Calculated properties

tetragonal MgF2(100) deposited on cubic GaP(110) | r²SCAN+rVV10 | work of separation: 0.496 J/m² | shortest distance across: 1.95 Å | interface dipole: -0.535 eV
monoclinic BaTi2O5(10-1) deposited on tetragonal Ga2AsP(100) [zincblende (110)] | r²SCAN+rVV10 | work of separation: 1.09 J/m² | shortest distance across: 1.94 Å | interface dipole: -0.59 eV
TiN(001) on top of Nb-terminated 211 MAX-structured Nb2AlC(0001) | r²SCAN+rVV10 | work of separation: 2.99 J/m² | work of adhesion (at most twice the metal's surface energy): 2.99 J/m² | contact angle: 47 degrees | spacing: 2.20 Å
cubic Nb(100) deposited on tetragonal Ta2Se(001) | r²SCAN+rVV10 | work of separation: 2.21 J/m² | shortest distance across: 2.60 Å | contact potential: -0.172 eV